| compound | space group | functional | result |
|---|---|---|---|
| Sr-Ag-In compound Sr2Ag2In | P4/mbm | r2SCAN meta-GGA | nearest neighbours (Ag–Ag) 2.78 Å; nearest neighbours (Sr–Ag) 3.15 Å; nearest neighbours (Ag–In) 3.25 Å |
| Ba2AgB2O6 | C2/m | r2SCAN meta-GGA | density of states within about 0.4 eV of the Fermi level 0.114 states/eV per atom |
| calcium lanthanum manganese oxide (CaLa3Mn4O10) | Pc | r²SCAN+U shifted to the HSE06 gap | refractive index at long wavelengths 2.23; electronic permittivity 4.97; refractive index at 589 nm 2.25; birefringence at long wavelengths 0.287; birefringence at 589 nm 0.538; onset of direct absorption at 1 per μm 2.01 eV |
| sodium silver oxide (NaAgO) | I4/mmm | r2SCAN meta-GGA | bulk over shear modulus 2.49; longitudinal sound speed 4.03 km/s; transverse sound speed 2.06 km/s; mean sound speed 2.31 km/s; Debye temperature 268 K; minimum lattice thermal conductivity 0.69 W/(m K) |